Computed values

| Formula | Space group | Functional | Bulk elastic modulus [GPa] |
|---|---|---|---|
| monoclinic Ge₄SeTe₃ | Pm | PBEsol | 45 |
| Ca7BeZr12O32 | Cm | r2SCAN | 107 |